DFT results

With r²SCAN, we obtain for F₆NbSr (R3̄m, rhombohedral) a hull distance of 62 meV atom⁻¹, an E_coh of 5.31 eV/atom and a density of 2.89 g cm⁻³.
With OFR2, we obtain for Sc2Zr3Ti3P4 (Pmm2) (1 + 1 superlattice) a near-Fermi-level density of states (DOS, window half-width ≈ 0.4 eV) of 0.712 states/eV per atom.